Calculated properties

Task: estimate the r2SCAN result for Pr₂Ni₃P₄ (space group P4̄m2, tetragonal).
Answer: conventional cell volume (Z = 1) 146.5 Å³ and volume per atom 16.28 Å³

Task: estimate the WC result for sodium hexafluoroscandate (space group Fm3̄m, cubic).
Answer: conventional cell volume (Z = 4) 581.5 Å³

Task: estimate the LDA result for Ga₂SbTe₂Se₂ (space group Cm, monoclinic).
Answer: conventional cell volume 382.0 Å³ and number of atoms in the cell 14

Task: estimate the r2SCAN result for barium dititanate (space group C2/m, monoclinic).
Answer: conventional cell volume 612.0 Å³ and number of atoms in the cell 48

Task: estimate the PBEsol result for zinc-blende hafnium carbide.
Answer: conventional cell volume (8 atoms) 126.1 Å³

Task: estimate the r2SCAN result for Fe5CoGa2 (space group Pbam).
Answer: conventional cell volume 193.1 Å³ and number of formula units Z 2

Task: estimate the r2SCAN result for Fe₃Ni₂ (space group P4/mmm, tetragonal).
Answer: conventional cell volume (10 atoms) 113.3 Å³

Q: What does r2SCAN+D3 give for strontium orthovanadate (space group R3̄m, rhombohedral)?
A: The conventional cell volume (hexagonal axes, 39 atoms) is 540.9 Å³.

Q: What does r2SCAN+rVV10 give for NaBiO₂ (space group C2/c, monoclinic)?
A: The conventional cell volume (16 atoms) is 241.9 Å³.

Q: What does PET-OMat-S (machine-learned potential) give for MoCo₂Ti (space group I4/mmm, tetragonal)?
A: The conventional cell volume (8 atoms) is 103.6 Å³ and the volume per atom is 12.95 Å³.

Q: What does PBEsol+U give for PbV₂P₄O₁₄ (space group P1̄, triclinic)?
A: The conventional cell volume is 257.0 Å³ and the number of atoms in the cell is 21.

Q: What does r2SCAN-L give for MgYCu₄ (space group F4̄3m, cubic)?
A: The conventional cell volume (24 atoms) is 373.1 Å³.

Task: estimate the rev-vdW-DF2 result for W₂SeTe₃ (space group P3m1, trigonal).
Answer: conventional cell volume 144.9 Å³, number of formula units Z 1 and volume per atom 24.16 Å³

Task: estimate the r2SCAN result for MgTiAu₂ (space group Fm3̄m, cubic).
Answer: conventional cell volume (16 atoms) 273.9 Å³ and volume per atom 17.12 Å³

Q: What does r2SCAN give for BaRh3BAs (space group Cmcm)?
A: The conventional cell volume (Z = 4) is 427.9 Å³ and the volume per atom is 17.83 Å³.

Task: estimate the PET-OMat (a learned potential that was trained on PBE), at its own relaxed structure and not DFT's result for cubic rubidium sulfide.
Answer: conventional cell volume 481.1 Å³ and number of atoms in the cell 12

Task: estimate the PBE result for Hg₂GeSe₄ (space group I4̄2m, tetragonal).
Answer: conventional cell volume 453.7 Å³, number of formula units Z 2 and volume per atom 32.41 Å³

Q: What does MACE-MPA-0+D3(BJ) (machine-learned potential) give for AgCu₃O₂ (space group Cmce, orthorhombic)?
A: The conventional cell volume (24 atoms) is 334.2 Å³ and the volume per atom is 13.93 Å³.

Task: estimate the PBEsol result for Li₂SrGa₂ (space group I4/mmm, tetragonal).
Answer: conventional cell volume (10 atoms) 213.5 Å³

Q: What does GAM give for LaGaWO₆ (space group P312, trigonal)?
A: The conventional cell volume (9 atoms) is 123.6 Å³.

Q: What does MACE-MPA-0 (machine-learned potential) give for silver aluminate (space group P3m1, trigonal)?
A: The conventional cell volume (4 atoms) is 51.35 Å³.

Task: estimate the rigid-ion Morse (force field) result for Sn₃SiO₈ (space group Immm, orthorhombic).
Answer: conventional cell volume 265.4 Å³ and number of formula units Z 2

Q: What does r2SCANh give for Zr₂GaN (space group P6₃/mmc, hexagonal)?
A: The conventional cell volume (8 atoms) is 128.2 Å³.

Task: estimate the PBE result for Nb₂SeS (space group P6̄m2, hexagonal).
Answer: conventional cell volume 67.76 Å³, number of formula units Z 1 and volume per atom 16.94 Å³